Computed values

A15 AuV3 | PBEsol+DMFT | Sommerfeld constant 37.968 mJ/(mol K²)
rhombohedral PbRh5 (R32) | PBEsol+DMFT | Sommerfeld constant 30.756 mJ/(mol K²)
delta-Al3Ni2 (P-3m1) | PBEsol+DMFT | Sommerfeld constant 3.355 mJ/(mol K²)
TiV2N (P4/nmm), (100) surface, 4.5 Å film | PBEsol+DMFT | Sommerfeld constant 13.716 mJ/(mol K²)
trigonal Mo2W2TaC5 (P3m1) | PBEsol+DMFT | Sommerfeld constant 7.48 mJ/(mol K²)
MoZn3Ga3 (R-3m) | PBEsol+DMFT | Sommerfeld constant 7.273 mJ/(mol K²)
cubic Fe7Zr4Ge6 (Im-3m), biaxially strained by +4.5% in the (001) plane | PBEsol+DMFT | Sommerfeld constant 229.2 mJ/(mol K²)
tetragonal Ni4BGe (P4/mmm) | PBEsol+DMFT | Sommerfeld constant 5.898 mJ/(mol K²)
orthorhombic PtNiCo4 (Pmn2_1), (2,2) superlattice | PBEsol+DMFT | Sommerfeld constant 104.10 mJ/(mol K²)
TiAuAl (P-6m2) | PBEsol+DMFT | Sommerfeld constant 8.295 mJ/(mol K²)
tetragonal VTa5 (P4/mmm) | PBEsol+DMFT | Sommerfeld constant 23.640 mJ/(mol K²)
Co7Sn (Fm-3m), +2.4% uniaxial strain along [110], other dimensions held | PBEsol+DMFT | Sommerfeld constant 91.52 mJ/(mol K²)
monoclinic Al7Ni2Co3Pt2 (P2/m), +4.5% shear deformation between [010] and [100] | PBEsol+DMFT | Sommerfeld constant 31.39 mJ/(mol K²)
tetragonal V2Se (P4/nmm) | PBEsol+DMFT | Sommerfeld constant 7.278 mJ/(mol K²)
orthorhombic ReTiV2S8 (Pmm2) | PBEsol+DMFT | Sommerfeld constant 29.05 mJ/(mol K²)
Co3AlNi4 (P2/m) | PBEsol+DMFT | Sommerfeld constant 99.68 mJ/(mol K²)